Calculated properties

AuRuSr2N in P4/mmm, #123
functional: DFT (r2SCAN)
visible light transmittance of a 10 nm film: 43 %
width of the energy range where the principal components of Re ε differ in sign: 0.00 eV
mean imaginary part of the interband dielectric function from 800 to 2500 nm: 21

PbCa2GeCl8 in P2/m, #10
functional: r2SCAN+rVV10
Bader partial charge averaged over Ca sites: 1.61 e
Bader partial charge averaged over Pb sites: 1.36 e
Bader partial charge averaged over Ge sites: 1.23 e
Bader partial charge averaged over Cl sites: -0.73 e

SnMn(10-10) surface in P6/mmm, #191, 16.9 Å film
functional: DFT (r2SCAN)
near-Fermi-level density of states (DOS, window half-width ≈ 0.2 eV): 0.645 states/eV per atom
spin polarisation of the electronic states near the Fermi level: -23.98 %
largest single-site spin moment (m_max): 3.651 μB

ZnMgTeSe(11-20) surface in R3m, #160, ZnMgTeSe-terminated, with ZnMgTeSe beneath, from the bulk band edges
functional: r2SCAN+rVV10
surface ionization energy: 5.58 eV

Ca3Cu8Ga3 in P-1, neutral Cu-on-Ga antisite (4-fold site), 28-atom cell
functional: DFT (r2SCAN)
near-Fermi-level density of states (DOS, window half-width ≈ 0.4 eV): 0.387 states/eV per atom

rhombohedral RbLaS2(0001)/scheelite-type CaWO4(112)
functional: r2SCAN+rVV10 with HSE06 band edges
valence-band edge of the film above that of the substrate: 4.75 eV
conduction-band edge of the film above that of the substrate: 2.60 eV

GeSbS in Pnna, #52
functional: r2SCAN+rVV10
average Bader volume of Ge: 18.6 Å³
average Bader volume of Sb: 33.4 Å³
average Bader volume of S: 34.0 Å³

Zr2N2Te in P-3m1, #164, +1.5% uniaxial strain along [11-20]
functional: r2SCAN-L
near-Fermi-level density of states (DOS, window half-width ≈ 0.2 eV): 0.111 states/eV per atom

ScY7O12(21-1) surface in C2/c, #15, terminated by 3 O, with 2 O beneath
functional: DFT (r2SCAN)
outward displacement of the outermost O atoms relative to the slab centre: -0.06 Å

VSrNaF6 in P312, #149
functional: r2SCAN+U
number of 3d electrons per vanadium atom in filled states: 2.9
DOS-weighted average of E − E_VBM over occupied V 3d states: -2.35 eV
number of 2p electrons per fluorine atom in filled states: 5.7
DOS-weighted average of E − E_VBM over occupied F 2p states: -4.56 eV

RuAgCa2O6 in R3, #146
functional: DFT (r2SCAN)
spontaneous polarisation: 60.9 μC/cm²
upper-bound estimate of the polarization reversal barrier E_b: 20.3 meV/atom
potential-well depth of the polar phase (upper limit): 20.3 meV/atom
upper bound on the ideal switching field: 10.7 MV/cm
energy of the nonpolar reference structure relative to the polar phase: 20.3 meV/atom

tetragonal Sn(110) contact to monoclinic HfO2(111)
functional: r2SCAN+rVV10 with HSE06 band edges
remark: this method failed a lab check: a barrier's change between two metals on one substrate
barrier height Φ_Bn: 1.79 eV
barrier height Φ_Bp: 3.88 eV

Sb3O4F in P2/c, #13
functional: r2SCAN shifted to the HSE06 gap
real part of the refractive index for E ∥ b at 589 nm: 2.09
refractive index at 589 nm in a direction 28° from the a axis: 2.16
RI at 589 nm (27° from the c axis): 2.26

tetragonal aluminium sulphide, Al_i
functional: hybrid DFT (HSE06)
ε(+3/+1) − E_v: 1.96 eV
E_c − ε(+3/+1): 0.63 eV

AuFr2Br in R-3m, #166
functional: r2SCAN+SOC
hole-band spin splitting: 0.00 meV
spin-splitting parameter α of the valence band: 0.00 eV Å
spin-splitting energy ΔE (CB): 0.00 meV
spin-splitting coefficient α_CB: 0.00 eV Å

SnCsSb in P63mc, #186
functional: hybrid DFT (HSE06)
calculated band gap: 0.61 eV